Computed values

Formula  Symmetry  Case  Theory  Result
SnKAsS₅  Pbam, #55  evaluated at temperature T = 300 K  r2SCAN+rVV10  κ_ph ∥ a 0.36 W/mK; b-axis lattice thermal conductivity 0.39 W/mK; c-axis phonon thermal conductivity k_ph 0.80 W/mK
Rh₄MnTa₃  I4/mmm, #139  -  HSE  lowest optical phonon frequency at Γ (imaginary shown as negative) 35.44 1/cm